| formula | space group | method | remark | result |
|---|---|---|---|---|
| tetragonal Sr2TiMnO6 | No. 123 | DFT (LDA) | not the ground state | total spin moment per formula unit 2.98 μB |
| V2Si3O11 | R3m | r²SCAN+U | - | magnetic moment 0.00 μB per formula unit |
| hexagonal GdCuPb | No. 186 | DFT-r2SCAN | - | total magnetic moment 0.00 μB per formula unit |
| hexagonal Mn5Ni | No. 194 | BLYP | another spin order may be lower | total magnetic moment per formula unit 4.32 μB |